Computed values

Formula	Space group	System	Theory	Calculated band gap bowing parameter [eV]
Bi2Te0.733Se2.267	R-3m	random alloy	HSE06	0.47